Calculated properties

Compound	Symmetry	Case	Method	Minimum optical phonon frequency ω_min at the Γ point (imaginary modes negative) [cm⁻¹]
Ga4AlSb5	Imm2	+4.5% shear strain between [001] and [010]	r2SCAN	49.86
YAuGa intermetallic	P6_3/mmc, #194	-	PBEsol	28.64
magnesium calcium oxide (MgCa3O4)	Pmmm, #47	-	PBEsol	-79.28
B19 TiPt	Pmma	+3% uniaxial strain along [001]	PET-OMat-S (machine-learned potential)	59.75